* Sc4SiAsTe2 (space group P2/m): r2SCAN Sc–Si nearest-neighbor distance 2.68 Å, Sc–As nearest-neighbor distance 2.73 Å, Sc–Te nearest-neighbor distance 2.96 Å